DFT results

compound	symmetry	functional	result
Li8Nb2O9	P-1	r²SCAN	cell volume 719.0 Å³; number of atoms in the cell 76
orthorhombic Li2Co2Ge2O7	Ama2	PBE+U	cell volume 717.6 Å³; number of formula units Z 4
tetragonal ScGaN2	P4/mmm	GGA-PBEsol	unit cell volume (4 atoms) 41.87 Å³
trigonal AuCuCoSn	P3m1	DFT-LDA	unit cell volume (4 atoms) 64.55 Å³
Sr4Ir4Ga2SiGe	I4mm	GGA-PBEsol	unit cell volume (24 atoms) 542.7 Å³; volume per atom 22.61 Å³
hexagonal Zr3C2Si	P6_3/mmc	PET-MAD-S 1.6 (machine-learned potential)	unit cell volume (Z = 2) 183.4 Å³
BaMgLi2V2O8	P-3	SCAN+rVV10	unit cell volume (Z = 1) 166.8 Å³
monoclinic Hf2ZrNiPd3As4	Pm	r²SCAN	conventional cell volume 192.3 Å³; number of atoms in the cell 11
tetragonal Mg5S4Te	I-4m2	GGA-PBEsol	unit-cell volume 488.6 Å³; number of atoms in the cell 20
tetragonal WSi2O7	P4_22_12	r²SCAN	unit-cell volume 598.0 Å³; number of atoms in the cell 40
wakefieldite (yttrium orthovanadate)	-	vdW-DF-cx	unit cell volume (Z = 4) 318.8 Å³
orthorhombic In2SnO5	Pnma	HSE	unit cell volume (Z = 4) 400.0 Å³; volume per atom 12.50 Å³
MoRh4	I4/m	r²SCAN	volume of the conventional unit cell (Z = 2) 140.2 Å³
α-cristobalite gallium phosphate	-	PBE+D4	cell volume 320.4 Å³; number of atoms in the cell 24
Na4Al3Ge3O12(OH) sodalite	R3c	r²SCAN	volume of the unit cell (hexagonal axes, Z = 6) 2102 Å³; volume per atom 14.60 Å³
triclinic Hg2ZnCd3S2Se4	P1	SG4	unit cell volume 314.6 Å³; number of atoms in the cell 12
orthorhombic CaThBr6	Pmma	r²SCAN+D3(BJ)	cell volume V 467.6 Å³; number of formula units Z 2
tetragonal TlCuZn2Te4	I-42m	r²SCAN+rVV10	cell volume 470.7 Å³; number of formula units Z 2
rhombohedral ScNiF6	R-3	PET-OMat-S (machine-learned potential)	conventional cell volume (hexagonal axes) 331.2 Å³; number of atoms in the cell 24
rhombohedral Sr2Pd3Ge	R-3m	SCAN+rVV10	volume of the unit cell (hexagonal axes, Z = 3) 357.2 Å³
trigonal YZr2N3	P-3m1	r²SCAN	conventional cell volume (Z = 1) 76.56 Å³
tetragonal SrCaCo4O4	I422	r²SCAN	unit-cell volume 310.8 Å³; number of formula units Z 2
monoclinic La2ScInO6	P2_1/c	GGA-PBEsol	cell volume 269.7 Å³; number of formula units Z 2; volume per atom 13.48 Å³
tetragonal Pb3TiO4	P4_2/mbc	r²SCAN+U+rVV10	unit cell volume 581.8 Å³; number of formula units Z 4